formula	space group	method	result
AcSb$_5$O$_{12}$	R-3m	r2SCAN	m$_n$* parallel to the (001) plane 1.2 mₑ; electron effective mass along the c axis 1.6 mₑ
Sr$_2$K$_4$SiP$_4$	Cc	r2SCAN+rVV10	effective electron mass at 4° to the a* axis 0.30 mₑ; effective mass of electrons along the crystallographic b axis 0.36 mₑ; electron mass 4° off the c-axis 0.56 mₑ
Ag3NbBr2Cl6	C2/m	r2SCAN+rVV10	effective mass of electrons along the crystallographic b axis 1.8 mₑ; electron effective mass at 13° from c* 2.3 mₑ; electron effective mass m$_e$* at 13° from a 3.2 mₑ
Pr$_2$LaK$_3$Te$_6$	C2/m	r2SCAN+rVV10	effective mass of electrons along the crystallographic b axis 0.46 mₑ; effective mass of electrons along the crystallographic a axis 0.46 mₑ; m$_e$* (⊥ ab) 0.69 mₑ
LiSiH6I	P1	r2SCAN+rVV10	effective electron mass at 11° to the [101] direction 0.36 mₑ; conduction-band effective mass 16° off the ac-plane normal 0.67 mₑ; effective electron mass at 15° to the [1−1−1] direction 1.1 mₑ
Zn$_3$LaSb$_3$	P6$_3$/mmc	r2SCAN+rVV10	m$_n$* parallel to the (001) plane 0.42 mₑ; electron effective mass along the c axis 1.1 mₑ
CsICl$_3$	I4/mmm	r2SCAN+rVV10	m$_n$* parallel to the (001) plane 0.35 mₑ; electron effective mass along the c axis 50 mₑ
Bi$_2$S$_3$O$_{12}$	P2$_1$/c	r2SCAN	effective electron mass at 2° to the [10−1] direction 1.4 mₑ; effective mass of electrons along the crystallographic b axis 2.5 mₑ; effective electron mass at 23° to the a* axis 3.8 mₑ
Cr$_9$Ga$_3$SrO$_{19}$	P6$_3$/mmc	r2SCAN+U	m$_n$* parallel to the (001) plane 1.6 mₑ
MnTcBr6	P-31m	r2SCAN+U+rVV10	m$_n$* parallel to the (001) plane 30 mₑ; electron effective mass along the c axis 2.2 mₑ
monoclinic TaLaO$_4$	-	r2SCAN	electron mass 5° off the c-axis 0.56 mₑ; effective electron mass at 5° to the a* axis 2.5 mₑ; effective mass of electrons along the crystallographic b axis 3.2 mₑ
LaCaON	R3m	r2SCAN	m$_n$* parallel to the (001) plane 0.70 mₑ; electron effective mass along the c axis 0.55 mₑ
TiMn$_7$Ca$_4$Sr$_4$O$_{24}$	Cm	r2SCAN+U	electron effective mass along the c axis 0.36 mₑ; effective mass of electrons along the crystallographic a axis 0.61 mₑ; effective mass of electrons along the crystallographic b axis 0.62 mₑ
Mn$_2$P$_2$O$_7$	P2$_1$/c	r2SCAN+U	electron mass 6° off the c-axis 0.47 mₑ; effective mass of electrons along the crystallographic b axis 0.48 mₑ; effective electron mass at 6° to the a* axis 0.52 mₑ
ZnTl$_2$GeSe$_4$	I-42m	r2SCAN+rVV10	m$_n$* parallel to the (001) plane 0.45 mₑ; electron effective mass along the c axis 0.34 mₑ
Ba$_2$As$_2$TeO$_9$	P-1	r2SCAN	effective electron mass at 3° to the [1−10] direction 0.95 mₑ; effective electron mass at 5° to the [110] direction 2.6 mₑ; electron effective mass at 5° from c* 36 mₑ